First-principles data

yttrium bismuth tin oxide YBiSn2O7 (space group No. 74)
functional: DD-RSH-CAM with spin-orbit coupling
calculated VBM–CBM gap: 4.48 eV